Compound & Symmetry & Functional & Result \\
\hline
Ga$_5$NP$_3$As & Imm2 & GFN1-xTB (tight binding) & unit cell volume 413.8 Å³; number of atoms in the cell 20; volume per atom 20.69 Å³ \\
trigonal Te & P3121 & DFT-LDA & unit cell volume (3 atoms) 96.35 Å³ \\
InGaAl4N6 & Cm & GGA-PBEsol & unit cell volume (24 atoms) 272.7 Å³; volume per atom 11.36 Å³ \\
Na3Ce2USe6 & C2/m & r²SCAN+rVV10 & unit cell volume (24 atoms) 651.8 Å³; volume per atom 27.16 Å³ \\